Within GGA-PBEsol, orthorhombic Ca3MgS4 in Cmmm is found to have a volume of 21.2 Å³ per atom.
Na3Li3Al2F12 in Ia-3d was studied in r²SCAN, where its bulk modulus K equals 53 GPa.